Compound & Symmetry & Theory & Conventional cell volume [Å³] & Number of atoms in the cell \\
\hline
Sc2CoNi2Si & C2/m & DFT (r2SCAN) & 162.0 & 12 \\